[r2SCAN+D4+SOC] Ag5Cu in Pmmm: volume per atom = 16.1 Å3/atom
[DFT (PBEsol)] Mn3Fe4 in I4mm (remark: doubtful): volume per atom = 10.4 Å3/atom
[r2SCAN50+SOC] In2B3N5 in I-4m2, at 2 GPa: volume per atom = 8.7 Å3/atom
[PET-OMat-S (machine-learned potential)] PbCd5Se4Te2 in P3m1: volume per atom = 33.7 Å3/atom
[r2SCAN meta-GGA] PuCoSbH in P3m1: volume per atom = 17.3 Å3/atom
[r2SCAN meta-GGA] V2WRu in P4/mmm: volume per atom = 13.8 Å3/atom
[r2SCAN+U] Fe2MoO6 in P63/mmc: volume per atom = 13.8 Å3/atom
[DFT (PBEsol)] Ir2CuAl4 in R-3m: volume per atom = 14.6 Å3/atom
[DFT (PBEsol)] Mn14CrCo in P4/mmm: volume per atom = 10.4 Å3/atom
[r2SCAN+rVV10] InSnTe in R-3m: volume per atom = 36.0 Å3/atom
[r2SCAN meta-GGA] V6CrFe in Cmmm: volume per atom = 12.7 Å3/atom
[DFT (PBEsol)] LaPdNiP2 in I-4m2: volume per atom = 16.0 Å3/atom